DFT-PBEsol gives NaSbSe2 (R-3m) a D_calc of 4.960 g cm⁻³, an average nearest-neighbour interatomic distance of 2.906 Å, a unit cell dimension a of 4.088 Å, a unit cell dimension c of 21.01 Å and a mean bond length between the Sb site and its 6 nearest neighbours of 2.871 Å. In the lab, NaSbSe2 (β, NaCl type, high-temperature modification, Fm-3m) shows a density of 4.68 g/cm³ (directly measured, not X-ray density).

DFT (r2SCAN) gives Cu4Zn3Al (R-3m) an atomic volume of 12.5 A^3/atom.

DFT-PBEsol gives AuCu2AlS4 (I-42m) a density of states N(E) averaged over approximately E_F ± 0.4 eV of 0.585 states/eV per atom.

DFT (r2SCAN) predicts that Zr6Ru5Pt (Immm) has an ε_2^inter(0.5 eV) of 85, an ε_2^inter(0.75 eV) of 45, an ε_2^inter(1 eV) of 30, an ε_2^inter(1.25 eV) of 25, an ε_2^inter(1.5 eV) of 25 and an ε_2^inter(2 eV) of 17.

r2SCAN+rVV10 shifted to the HSE06 gap gives Rb3La2NpS6 (C2/m) a calculated energy difference ΔE (absorption onset minus band gap) of 0.07 eV, a threshold energy for direct absorption of 10 per micrometer of 2.68 eV, an α_dir(589 nm) of 0.00 per μm and a photovoltaic efficiency limit of a 0.5 μm film from direct optical transitions of 18.2 %.

DFT-PBEsol gives Nb3Mo2Co (Cmmm) a density of states N(E) averaged over approximately E_F ± 0.4 eV of 0.819 states/eV per atom, a spin polarization P close to the Fermi level of 4.29 % and a maximum local spin moment of 0.835 μB.

r2SCAN with HSE06 band edges gives lithium on the cadmium site in Ba2Cu2Cd2S5 (C2/m) (in the growth that favours it most) (remark: further charges may be stable) a formation energy (charge +1, Fermi level at VBM) of 1.03 eV, a formation energy (charge 0, Fermi level at VBM) of 0.54 eV and a formation energy (charge -1, Fermi level at VBM) of 0.85 eV.

DFT (r2SCAN) predicts that Ca3Pt8Cu (R3m) has an atomic volume of 18.1 A^3/atom.

DFT-PBEsol gives Zn3CuO4 (P-43m) (remark: doubtful: the average over energy may be far from the value at the Fermi level itself, and can even change the other way) a density of states N(E) averaged over approximately E_F ± 0.2 eV of 0.610 states/eV per atom.

r2SCAN+U gives V2SiO4 (Pnma) a V_zz(Si) of -1.80 ×10²¹ V/m² and a η of the EFG at Si of 0.53.

DFT (r2SCAN) predicts that Rh2Pd3 (R-3m) (+1.6% uniaxial strain along [1-100], other dimensions held) has a density of states N(E) averaged over approximately E_F ± 0.2 eV of 1.679 states/eV per atom, a strain-induced change in total energy of 3.575 meV per atom and a uniaxial stress (tension positive) of 5.082 GPa.

DFT (r2SCAN) gives CsCl-type ZrZn a ρ(300 K) of 28.0 μΩ-cm.

DFT (r2SCAN) gives MgHf2In5 (Pbam) an ε_2^inter(0.5 eV) of 94, an ε_2^inter(0.75 eV) of 44, an ε_2^inter(1 eV) of 25, an ε_2^inter(1.25 eV) of 17, an ε_2^inter(1.5 eV) of 18 and an ε_2^inter(2 eV) of 25.

r2SCAN+rVV10 with HSE06 band edges predicts that Se on W's site in WSeS (P-6m2) (site 1d at 1/3 2/3 0.5, in the growth that favours it most) has a formation energy (charge 0, Fermi level at VBM) of 3.60 eV, a formation energy (charge -1, Fermi level at VBM) of 4.58 eV and a formation energy (charge -2, Fermi level at VBM) of 6.06 eV.

r2SCAN+rVV10 gives NaGdPo2 (R-3m) a V_zz(Na) of -0.044 ×10²¹ V/m², a η of the EFG at Na of 0.02, a size of the Na NMR quadrupolar coupling C_Q of 0.111 MHz, a highest-frequency Na NQR line of 0.055 MHz, a V_zz(Gd) of -0.38 ×10²¹ V/m² and a η of the EFG at Gd of 0.17.

DFT (r2SCAN) predicts that Sr3Al2TiO9 (P-3m1) has a mean-field ordering temperature of 314 K, an asymptotic Curie temperature of 294 K and an energy width of the spin-wave spectrum of 1090 meV.

DFT (r2SCAN) predicts that a neutral Cu vacancy in LaCuSn (P63/mmc) (Cu-rich) has an E_f (unrelaxed) of 0.68 eV and a change in total magnetization of 0.0 μB.

DFT (r2SCAN) gives Ni5Al (Cmmm) a density of states at the Fermi level of 0.65 per eV per atom.

DFT (r2SCAN) predicts that Hf5Co2Pt (I4/mcm) has a magnetization M of 0.00 μB per atom.

DFT (r2SCAN) predicts that Zr5Ni2Pt (I4/mcm) has a Zr 4d electron count per atom (filled states) of 3.1, a centroid of the occupied Zr 4d PDOS (E_F = 0) of -1.91 eV, a Ni 3d electron count per atom (filled states) of 8.8, a centroid of the occupied Ni 3d PDOS (E_F = 0) of -2.36 eV, a Pt 5d electron count per atom (filled states) of 8.8 and a centroid of the occupied Pt 5d PDOS (E_F = 0) of -4.31 eV.

DFT-PBEsol predicts that Ta2Co3Cu (R-3m) (remark: without LO-TO splitting) has a highest optical phonon frequency at Γ of 397 cm⁻¹.

DFT (r2SCAN) predicts that SrIrPd2Al4 (R-3m) has an ε_2^inter(3 eV) of 7.2 and an ε_2^inter(5 eV) of 7.8.

DFT (r2SCAN) gives CuZn6Ga2 (Immm) a density of states at the Fermi level of 0.30 per eV per atom.

DFT (r2SCAN) gives BiInTeO6 (P-31c) an In 5p electron count per atom (filled states) of 0.7, a VBM-referenced center of mass of the occupied In 5p partial DOS of -3.85 eV, a Te 5s electron count per atom (filled states) of 0.7, a VBM-referenced center of mass of the occupied Te 5s partial DOS of -9.83 eV, a Te 5p electron count per atom (filled states) of 1.3 and a VBM-referenced center of mass of the occupied Te 5p partial DOS of -5.64 eV.

DFT (r2SCAN) gives Cd4ZnS5 (I-4m2) a frequency of the lowest Γ-point optical mode (negative values denote imaginary frequencies) of 42.15 cm⁻¹.

DFT (r2SCAN) predicts that AgInMo2O8 (P-3m1) has a V_zz(Ag) of -5.23 ×10²¹ V/m², a η of the EFG at Ag of 0.00, a V_zz(In) of -3.09 ×10²¹ V/m², a η of the EFG at In of 0.00, a size of the In NMR quadrupolar coupling C_Q of 57.7 MHz and a highest-frequency In NQR line of 9.62 MHz.

DFT (r2SCAN) gives a neutral missing silver atom in AgCu2PS4 (Pmn21) (Ag-rich) an E_f (unrelaxed) of 0.45 eV.

r2SCAN+rVV10 predicts that K2PdVSe4 (Fddd) has an ε_1 at 633 nm of 6.5 and an imaginary part of the relative permittivity at 633 nm of 6.6.

DFT (r2SCAN) gives diamond (111) contacted by ZrRuSi an interfacial energy γ of 2.39 J m⁻².

r2SCAN with HSE06 band edges predicts that oxygen on the arsenic site in SrGa2As2 (P2/m) (site 2n at 0.26 0.5 0.53, in the growth that favours it most) (remark: further charges may be stable) has a defect formation enthalpy with the Fermi energy at midgap of 2.12 eV.

rVV10 predicts that Cd2Al2Se5 (P-3m1) has an arithmetic mean of the Voigt and Reuss shear moduli of 17.34 GPa, a VRH Young's modulus of 45.51 GPa, a single-crystal elastic constant C11 of 77.60 GPa, a single-crystal elastic constant C12 of 36.20 GPa, a single-crystal elastic constant C13 of 21.40 GPa and a single-crystal elastic constant C33 of 58.00 GPa.

r2SCAN+rVV10 predicts that Ag2Te2S (C2/m) has an averaged Ag self-IFC of 55 N/m, an averaged Te self-IFC of 91 N/m and an averaged S self-IFC of 101 N/m.